β-Ga2O3(-201) covered by Pd2Ge by DFT (r2SCAN) -> specific interfacial energy 1.58 J m⁻²
Si(100) covered by Hf5Si3, with N segregated at the interface by DFT (r2SCAN) -> specific interfacial energy 0.62 J m⁻²
AlGaAs2(001) covered by Ta2Co by DFT (r2SCAN) -> specific interfacial energy 0.95 J m⁻²
GaAs(100) covered by TaPt2 by DFT (r2SCAN) -> specific interfacial energy 1.19 J m⁻²
Tl on InGaAs2(001) by DFT (r2SCAN) -> specific interfacial energy 0.71 J m⁻²
InAlP2(001) covered by TiNi2Ga by DFT (r2SCAN) -> specific interfacial energy 0.22 J m⁻²
LaPb3 on Ge(110) by DFT (r2SCAN) -> specific interfacial energy 0.35 J m⁻²
Si(111) covered by TiSi2, with Se segregated at the interface by DFT (r2SCAN) -> specific interfacial energy 1.16 J m⁻²
Si(111) covered by IrSi by DFT (r2SCAN) -> specific interfacial energy 0.864 J m⁻²
CdSe(0001) covered by Pt3Sn by DFT (r2SCAN) -> specific interfacial energy 0.79 J m⁻²
Cd2SeTe(001) covered by Hf5Sn3 by DFT (r2SCAN) -> specific interfacial energy 0.01 J m⁻²
6H-SiC(000-1) covered by TiGa3 by DFT (r2SCAN) -> specific interfacial energy 1.33 J m⁻²
Si(111) covered by Sc5Si3, with Ir segregated at the interface by DFT (r2SCAN) -> specific interfacial energy -0.12 J m⁻²
CdSe(000-1) covered by Tb by DFT (r2SCAN) -> specific interfacial energy -3.09 J m⁻²
ScPd2Ga on N-terminated diamond(111) by DFT (r2SCAN) -> specific interfacial energy 4.22 J m⁻²
InGaP2(110) covered by Ta2Ni by DFT (r2SCAN) -> specific interfacial energy 0.48 J m⁻²
Cd2SeTe(001) covered by MgEr by DFT (r2SCAN) -> specific interfacial energy -1.39 J m⁻²
AlGaAs2(110) covered by NiGa by DFT (r2SCAN) -> specific interfacial energy 1.02 J m⁻²
SiGe(100) covered by Rh2Ge by DFT (r2SCAN) -> specific interfacial energy -0.14 J m⁻²
InAlP2(001) covered by HfRh by DFT (r2SCAN) -> specific interfacial energy 0.05 J m⁻²
c-BN(001) covered by Mo by DFT (r2SCAN) -> specific interfacial energy 4.62 J m⁻²
Si(100) covered by Sr5Si3 by DFT (r2SCAN) -> specific interfacial energy 0.22 J m⁻²
InGaAs2(001) covered by Y5Si3 by DFT (r2SCAN) -> specific interfacial energy -1.11 J m⁻²
Ge(111) covered by NiGa by DFT (r2SCAN) -> specific interfacial energy 0.74 J m⁻²